ReWS4 (space group Pm), two-dimensional crystal, 1-layer
functional: PBE+D3(BJ)
energy of cleavage: 0.6 J/m^2

SnPt2S2Se4 (space group C2), two-dimensional crystal, 1-layer
functional: PET-MAD-S 1.6+D3(BJ) (machine-learned potential)
energy of cleavage: 0.4 J/m^2

ordered W0.5Mo0.5Se2 (space group Pmma), two-dimensional crystal, 2-layer slab
functional: r²SCAN+rVV10
energy of cleavage: 0.4 J/m^2

InSbSe3 (space group C2/m), two-dimensional crystal, 1-layer
functional: MACE-MPA-0+D3(BJ) (machine-learned potential)
energy of cleavage: 0.3 J/m^2

MoReS4 (space group Pmma), two-dimensional crystal, 1-layer
functional: PBE+D3(BJ)
energy of cleavage: 0.6 J/m^2

ZrSnTe4 (space group P2/m), two-dimensional crystal, 2-layer slab
functional: rev-vdW-DF2
energy of cleavage: 0.4 J/m^2

MoSSe (space group P-3m1), two-dimensional crystal, 4-layer slab
functional: PET-MAD-S 1.6+D3(BJ) (machine-learned potential)
energy of cleavage: 0.5 J/m^2

Bi4Sb2STe8 (space group C2/m), sheet, 2 layers
functional: rVV10
energy of cleavage: 0.4 J/m^2

TiMoS4 (space group Cm), sheet, 1 layer
functional: PBE+D3(BJ)
energy of cleavage: 0.6 J/m^2

β-ZrNI, two-dimensional crystal, 2-layer slab
functional: optB88-vdW
energy of cleavage: 0.3 J/m^2

ordered In0.5Ga0.5S (space group P63mc), two-dimensional crystal, 2-layer slab
functional: PBE+D3(BJ)
energy of cleavage: 0.3 J/m^2

Ti2Te2P (space group R-3m), two-dimensional crystal, 2-layer slab
functional: PBE+D3(BJ)
energy of cleavage: 0.7 J/m^2

PtS2 (space group P-3m1), two-dimensional crystal, 1-layer
functional: MACE-MPA-0+D3(BJ) (machine-learned potential)
energy of cleavage: 0.7 J/m^2

2H beta-GaSe, two-dimensional crystal, 1-layer
functional: PBE+D3(BJ)
energy of cleavage: 0.3 J/m^2

Nb2W3S5Se5 (space group Cm), two-dimensional crystal, 1-layer
functional: PBE+D3(BJ)
energy of cleavage: 0.6 J/m^2

Hf3S2Se2Te2 (space group C2/m), two-dimensional crystal, 1-layer
functional: rev-vdW-DF2
energy of cleavage: 0.2 J/m^2

Bi2Sb2SeSTe4 (space group Cm), two-dimensional crystal, 1-layer
functional: PBE+D3(BJ)
energy of cleavage: 0.5 J/m^2

3R-WS2, two-dimensional crystal, 2-layer slab
functional: PBE+D3(BJ)
energy of cleavage: 0.6 J/m^2

ScAgP2S6 (space group P-31c), sheet, 1 layer
functional: r²SCAN+D3(BJ)
energy of cleavage: 0.3 J/m^2

CuSnO2 (space group P4mm), two-dimensional crystal, 3-layer slab
functional: rev-vdW-DF2
energy of cleavage: 0.3 J/m^2

InTe (space group P63/mmc), sheet, 1 layer
functional: PET-OMat-S+D3(BJ) (machine-learned potential)
energy of cleavage: 0.3 J/m^2

1T-PtSe2 (space group P-3m1), two-dimensional crystal, 1-layer
functional: PBE+D3(BJ)
energy of cleavage: 0.7 J/m^2

1T-HfSe2 (space group P-3m1), sheet, 4 layers
functional: LDA
energy of cleavage: 0.3 J/m^2

SnPtS4 (space group P2/m), two-dimensional crystal, 2-layer slab
functional: PBE+D3(BJ)
energy of cleavage: 0.4 J/m^2